formula	symmetry	method	heat of formation [eV/atom]
tetragonal Lu8Os3O12F24	P-4m2, tetragonal	r²SCAN	-3.24
monoclinic CsCuF5	Cc, monoclinic	r²SCAN	-1.90
monoclinic AuSbI2Br2	C2, monoclinic	r²SCAN	-0.38
monoclinic CsCrBi2Sb	Pm, monoclinic	r²SCAN	-0.17